Formula	Symmetry	Method	Result
Rh1 W1	P4/mmm	RPBE	unit cell volume 30.29 Å³; number of atoms in the cell 2
double perovskite Ba2FeWO6	Fm-3m	r²SCAN	unit cell volume 531.2 Å³; number of atoms in the cell 40
Cd6 S2 Se3 Te1	Pm	Stillinger-Weber (force field)	unit cell volume (12 atoms) 331.9 Å³; volume per atom 27.66 Å³
ordered Ba0.5Ca0.5FCl	Imma	GGA-PBE	unit cell volume (24 atoms) 516.5 Å³